Simulation summary

Be3ZnS3Te [No. 160] / r2SCAN+rVV10 / calculated E_gap: 1.9 eV
Ba2Zn2Ge [No. 15] / HSE06 / calculated E_gap: 0.0 eV
AlGeO3 [No. 162] / r2SCANh / calculated E_gap: 5.0 eV
Cs3Sr2PuO6 [No. 12] / HSE06 / calculated E_gap: 3.1 eV
Ba3Au4Ge4 [Immm] / r2SCAN / calculated E_gap: 0.0 eV
BaCl2·2H2O [No. 14] / HSE06 / calculated E_gap: 6.8 eV
Y4Ru3Pd [No. 123] / HSE06 / calculated E_gap: 0.0 eV
CsDyMo2O8 [P2/c] / HSE06 (remark: 4f levels left out) / calculated E_gap: 5.0 eV
ThNiPb [No. 216] / r2SCAN (remark: without spin-orbit coupling) / calculated E_gap: 0.5 eV
Pt6CuSb [No. 123] / r2SCAN / calculated E_gap: 0.0 eV
C10H8N2S2 [No. 20] / HSE06 / calculated E_gap: 4.5 eV
AgHgBr3 [No. 36] / HSE06 / calculated E_gap: 2.0 eV
AuAlSe2 [I-42d] / DD-RSH-CAM / calculated E_gap: 1.4 eV
HfPdAuIn [No. 216] / HSE06 / calculated E_gap: 0.0 eV
Th(CO3)2 [No. 15] / HSE06 / calculated E_gap: 6.5 eV
SrSeO3 [No. 14] / HSE06 / calculated E_gap: 5.9 eV
ZnN2 [No. 12] / HSE06 / calculated E_gap: 0.0 eV
Rb2SrO2 [No. 164] / B1WC / calculated E_gap: 1.2 eV
CdAl2O4 [Imma], +3% biaxial strain in the (001) plane / HSE06 / calculated E_gap: 3.5 eV
Zn2TiO4 [No. 55], using the Zn2HfO4 cell parameters / LAK / calculated E_gap: 2.6 eV; vs measured: unstrained Zn2TiO4 (cubic inverse spinel, Fd-3m): optical gap = 3.56 eV (direct Tauc plot, phase assigned within multiphase powder, diffuse reflectance Tauc plot)
Cs2Li2TiTe4 [No. 21] / HSE06 / calculated E_gap: 2.1 eV
Co3Fe3Cu2 [No. 65] / PBEsol / calculated E_gap: 0.0 eV
TiPt3 [No. 139] / r2SCAN+D3(BJ) / calculated E_gap: 0.0 eV
Sc2RhPuO8 [No. 65] / HSE06 / calculated E_gap: 1.5 eV